[r²SCAN] Ba2Mg6Al (C2/m): mean Ba Bader volume = 32.1 Å^3, mean Mg Bader volume = 25.4 Å^3, mean Al Bader volume = 51.0 Å^3
[r²SCAN] Mn₃Ge₇ (Im3̄m): magnetization M = 0.00 μ_B/atom
[r²SCAN] HfTi5N4 (C2/m): calculated density = 6.68 g/cm³, ΔE vs. competing phases = 77 meV atom⁻¹, cohesive energy = 6.50 eV/atom, density of states at the Fermi energy = 0.51 per eV per atom
[DFT-LDA] MgTaCu2 (Pmmm): formation energy from the elements = 0.03 eV/atom
[HSE] CdAlSbTe (R3m): formation energy from the elements = -0.42 eV/atom
[GGA-PBEsol] Rb₂SO₂F₄ (I4/mmm) (remark: doubtful): hole effective mass (harmonic mean over directions) = 8.394 mₑ
[r²SCAN+rVV10] (112̄0) Cs₃LaThSnS₆ surface (P6₃22): surface energy γ = 0.51 J/m^2
[r²SCAN+rVV10] C₅H₁₄Cl₄N₃Sb (P1̄): convex hull distance ΔE_hull = 162 meV atom⁻¹, cohesive energy = 3.86 eV/atom, calculated density = 1.99 g/cm³, formation energy with SOC = -0.385 eV/atom
[r²SCAN+U] BaPrMn2O5 (P4/mmm): reflectivity at 450 nm = 15 %, reflectivity at 550 nm = 11 %, reflectivity at 633 nm = 9 %, reflectivity at 650 nm = 8 %
[r²SCAN+rVV10] ZrWSe4 (P21/m): formation energy from the elements = -0.96 eV/atom
[PET-OMat-S+D3(BJ) (machine-learned potential)] Ag₂InAlTe₄ (I4̄): minimum optical phonon frequency ω_min at the Γ point (imaginary modes negative) = 22.11 cm-1, directionally averaged lattice thermal conductivity κL at 300 K = 1.092 W/mK, phonon thermal conductivity κph in the plane normal to c at 300 K = 1.150 W/mK, κL along the c axis at 300 K = 0.977 W/mK, average κL at 300 K (isotopically pure) = 1.095 W/mK
[r²SCAN+rVV10] C₁₃H₇F₄N (P2₁): effective mass of electrons along the crystallographic b axis = 2.0 mₑ, electron effective mass along a direction 2° from [001] = 30 mₑ
[r²SCAN with HSE06 band edges] BeSnAsP (I2₁2₁2₁), vacant Sn site: transition level ε(0/+) measured from the VBM = 0.16 eV, donor ionization energy (0/+) = 1.22 eV
[r²SCAN] Mg₅SeS₄ (I4/mmm), at 300 K: lattice thermal conductivity (κl) along [100] = 8.4 W/mK, b-direction phonon thermal conductivity kph = 8.4 W/mK, lattice part of the thermal conductivity along c = 5.8 W/mK
[r²SCAN] tetragonal lanthanum dicarbide (I4/mmm): mean La Bader volume = 20.7 Å^3, mean C Bader volume = 15.4 Å^3
[r²SCAN] ScHf2Ga9 (P4/mmm): wavelength at the reflectance minimum = 600 nm, dip reflectance = 57 %
[r²SCAN] Hf5TaFe4 (P4/mmm): principal component of the electric field gradient at the tantalum site = 5.56 ×10²¹ V/m², EFG asymmetry (Ta) = 0.00, Ta NQCC (absolute value) = 427 MHz, max. NQR freq. (Ta) = 91.4 MHz
[r²SCAN] Fe₅Co₃ (Im3̄m): calculated density = 8.30 g/cm³, ΔE vs. competing phases = -1 meV atom⁻¹, cohesive energy = 4.87 eV/atom, density of states at the Fermi energy = 0.24 per eV per atom
[r²SCAN] Zr3Ti3SiAs2 (P-62m), (11-20) surface, ending in Ti over 2 Zr: WF = 3.88 eV
[r²SCAN] tetratin triphosphide (Sn₄P₃) (R3̄m): line resistivity at 8 nm linewidth and 300 K (square cross-section, r2SCAN) = 33.8 micro-ohm cm
[r²SCAN] CsRh5Se8 (C2/m): formation energy from the elements = -0.63 eV/atom
[r²SCAN] Ba2Au3In5 (Ibam): Fermi-level DOS including spin-orbit effects = 0.50 per eV per atom
[r²SCAN] MoCu4Al (Cmmm): volume = 12.7 A^3/atom
[r²SCAN+rVV10] Ca₂PuTe₃ (Immm): Fermi-level DOS including spin-orbit effects = 0.54 per eV per atom